Simulation summary

Compound & Symmetry & System & Functional & Remark & Result \\
\hline
SrZn2Sb2 & P-3m1 & (11-20) surface, 6.7 Å film & PBEsol & - & VBM depth below vacuum 3.78 eV \\
CaPrCoO4 & #107 & - & r2SCAN+U & 4f moments left out & total magnetic moment per atom 0.00 Bohr magnetons per atom \\